With r2SCAN+rVV10, we obtain for ClF2 (P-1, no. 2) a unit cell volume of 289.8 Å³, a number of formula units Z of 6 and a volume per atom of 16.10 Å³.

With r²SCAN, we obtain for Zr4Fe7Ge6 (Im-3m, no. 229) a volume of the conventional unit cell of 513.4 Å³ and a number of atoms in the cell of 34.

With r²SCAN, we obtain for Ti4VGe3 (I4/mcm, no. 140) a volume of the unit cell of 492.2 Å³ and a number of atoms in the cell of 32.

Calculations on HfMnAu4 (C2/m, no. 12) with r²SCAN yield a cell volume V of 212.4 Å³ and a number of atoms in the cell of 12.

Calculations on Mg7Ga (P-6m2, no. 187) with HSE06 yield a cell volume of 173.1 Å³ and a number of atoms in the cell of 8.

With r2SCAN+rVV10, we obtain for RuOsS4 (P2_1/c, no. 14) a cell volume of 177.8 Å³ and a number of formula units Z of 2.

Calculations on PaAl4 (Imma, no. 74) with r²SCAN yield a unit cell volume (20 atoms) of 377.4 Å³.

With PBE, we obtain for NiPtO3 (R-3, no. 148) a unit cell volume (hexagonal axes) of 323.4 Å³, a number of atoms in the cell of 30 and a volume per atom of 10.78 Å³.

With r²SCAN, we obtain for Li2AuSn (F-43m) a unit-cell volume of 273.9 Å³ and a number of atoms in the cell of 16.

Calculations on Ba5MoCr4O15 (Amm2, no. 38) with PBE+U yield a conventional cell volume of 653.0 Å³ and a number of formula units Z of 2.

Calculations on arsenopyrite-type FeAsTe with SevenNet-l3i5 (machine-learned potential) yield a unit-cell volume (12 atoms) of 220.3 Å³.

Calculations on paratellurite (TeO2) with PBE+D3 yield a unit-cell volume (12 atoms) of 181.6 Å³ and a volume per atom of 15.14 Å³.